Calculated properties

| compound | space group | theory | remark | top zone-centre optical mode [cm⁻¹] |
|---|---|---|---|---|
| Ga2AlSb3 | P31m | PBEsol | without LO-TO splitting | 310 |